First-principles data

MACE-MPA-0 (machine-learned potential) predicts that CdAgPO$_4$ (space group No. 63) has a volume of the conventional unit cell of 367.0 Å³ and a number of formula units Z of 4.
r2SCAN+SOC predicts that Pt$_2$In$_3$ (space group No. 164) has a volume of the conventional unit cell of 100.3 Å³ and a number of formula units Z of 1.
rSCAN gives simple cubic As a volume of the conventional unit cell of 19.79 Å³ and a number of atoms in the cell of 1.
r2SCAN+rVV10 predicts that Rb$_5$Sc$_3$Mo$_2$S$_{10}$ (space group No. 12) has a volume of the conventional unit cell of 926.0 Å³, a number of atoms in the cell of 40 and a volume per atom of 23.15 Å³.